Simulation summary

According to r2SCAN+U, SrNi<sub>2</sub>V<sub>2</sub>O<sub>8</sub> [R-3] has a rms displacement at 298 K (O, c) of 0.097 Å and a rms displacement at 298 K (O, perpendicular to c) of 0.095 Å.